First-principles data

According to PBEsol, S2Se2Sn5Te [R3m, #160] (P = 2 GPa) (remark: doubtful) has a shortest distance from Sn to its first shell of neighbours of 2.856 Å.